Simulation summary

CF4 in Fdd2 | PBEsol+D3 | conventional cell volume (Z = 8) 496.0 Å³ | volume per atom 12.40 Å³
Ba3SrO4 in Pm-3m | r²SCANh | volume of the conventional unit cell 162.1 Å³ | number of atoms in the cell 8
NaInSe2 in R-3m | r²SCANh | cell volume V (hexagonal axes, Z = 3) 287.3 Å³ | volume per atom 23.94 Å³
Ca2Au15Sb2 in R-3m | r2SCAN | unit cell volume (hexagonal axes, Z = 3) 1159 Å³ | volume per atom 20.34 Å³
SnVS4 in P2/c | rVV10 | volume of the unit cell 254.5 Å³ | number of formula units Z 2
wurtzite BeSe in P63mc | mBEEF | unit-cell volume (4 atoms) 68.35 Å³
Mo3Se4 in R-3 | r²SCAN+rVV10 | cell volume (hexagonal axes, 42 atoms) 898.0 Å³
Be2TeS in P2/m | r²SCAN+D3(BJ) | volume of the conventional unit cell (8 atoms) 155.4 Å³ | volume per atom 19.42 Å³
Fe3Mn in P-6m2 | MEAM (force field) | volume of the conventional unit cell (4 atoms) 47.59 Å³
AuAgO2 in Cmcm | r2SCAN (remark: doubtful: it relaxed to a cell whose proportions differ from the given one's by over 8%) | conventional cell volume (16 atoms) 240.2 Å³
Mn2PBr in Cm | PET-OMat-S (machine-learned potential) (remark: doubtful: it relaxed to a cell whose proportions differ from the given one's by over 8%) | unit-cell volume 142.9 Å³ | number of atoms in the cell 8 | volume per atom 17.86 Å³
InZnAg2 in R3m | r2SCAN | volume of the unit cell (hexagonal axes) 232.5 Å³ | number of atoms in the cell 12
NbTaAsP3 in P1 | HSE06 | unit cell volume 97.65 Å³ | number of formula units Z 1 | volume per atom 16.28 Å³
CdAu3 in Fm-3m | PBEsol | unit cell volume 284.2 Å³ | number of atoms in the cell 16
Na3GeSe3 in P2_1/c | r²SCAN+rVV10 | unit cell volume 698.3 Å³ | number of formula units Z 4
Sr3SSe2 in Immm | PBEsol | unit cell volume (12 atoms) 343.2 Å³